First-principles data

| crystal | space group | method | minimum optical phonon frequency ω_min at the Γ point (imaginary modes negative) [cm-1] |
|---|---|---|---|
| LuScV2O8 (lutetium scandium vanadium oxide) | I-4 | PBEsol | 138.0 |